{"formula": "monoclinic Ti6CN", "sg": "C2/m", "xc": "DFT-r2SCAN", "remark": "elastically unstable", "elastic constant (C46) [GPa]": -49.3}
{"formula": "orthorhombic Sc4GeBr6", "sg": "Pbam", "xc": "r2SCAN+rVV10", "mean Bader charge (Sc) [e]": 1.65, "mean Bader charge (Ge) [e]": -2.13, "mean Bader charge (Br) [e]": -0.75}